Q: What does r²SCAN+rVV10 give for O5V2 [P1, triclinic]?
A: The elastic stiffness C44 is 33.9 GPa, the elastic stiffness C55 is 31.3 GPa, the elastic stiffness C66 is 22.2 GPa, the elastic stiffness C14 is -2.8 GPa, the elastic stiffness C15 is 19.2 GPa and the elastic stiffness C16 is -10.8 GPa.

Q: What does r²SCAN+rVV10 give for C18H12N2O2 [P-1, triclinic]?
A: The energy separation between the two highest valence bands is 1.50 eV.

Task: estimate the DFT (r2SCAN) result for C4CaN4S4Sn [C2, monoclinic] (remark: doubtful).
Answer: hole conductivity effective mass (directional harmonic mean) 1.190 m0

Task: estimate the DFT (r2SCAN) result for GePtSr (111) [P213, cubic] (Sr termination above Ge).
Answer: work function φ 3.52 eV

Q: What does DFT (r2SCAN) give for Ga4HfNi [Cmcm, orthorhombic]?
A: The imaginary part of the interband dielectric function at 0.5 eV is 58, the imaginary part of the interband dielectric function at 0.75 eV is 54, the imaginary part of the interband dielectric function at 1 eV is 49, the imaginary part of the interband dielectric function at 1.25 eV is 41, the imaginary part of the interband dielectric function at 1.5 eV is 36 and the imaginary part of the interband dielectric function at 2 eV is 32.

Q: What does DFT (r2SCAN) give for the (001) surface of Tb3In5S12 [P21/m] (remark: 4f levels left out)?
A: The surface ionization potential (IP) is 6.33 eV.

Task: estimate the DFT (r2SCAN) result for C3Cr2Tb2 [C2/m, monoclinic].
Answer: bulk modulus K 155 GPa

Q: What does DFT (r2SCAN) give for L12 MgAg3 [Pm-3m] (remark: without LO-TO splitting)?
A: The highest Γ-point phonon frequency is 218 cm⁻¹.

Task: estimate the DFT (PBEsol) result for CsRbPdH4 [Pmmm].
Answer: theoretical band gap 1.65 eV

Q: What does hybrid DFT (HSE06) give for Ba at the Al position (BaAl) in a-O0.6Al0.4 (remark: this method missed its lab check; a learned potential made the glass; only 2 of 6 sites gave a value)?
A: The σ[ε_vert(-1→0) − E_VBM] over sites is 0.10 eV.

Task: estimate the r²SCAN+rVV10 result for I8K2Pb3 [C2/m, monoclinic].
Answer: density ρ 4.73 g/cc, E_hull (compound itself excluded from the hull) 31 meV per atom and cohesion energy 2.75 eV atom⁻¹

Task: estimate the DFT (r2SCAN) result for Ca2PtO4 [Imma].
Answer: r2SCAN band gap without spin-orbit coupling 1.39 eV